When Ni_{Nb} in stibiocolumbite (NbSbO₄) is calculated with r2SCAN with HSE06 band edges (remark: further charges may be stable), the emission width at 300 K (electron capture at charge -2) is 0.47 eV.
We ran r2SCAN with HSE06 band edges on Co_{Zn} in Zn₃As₂O₈ (#14) (site 2a: 0 0 0) (remark: further charges may be stable) and found that its emission width at 300 K (electron capture at charge +1) is 0.61 eV.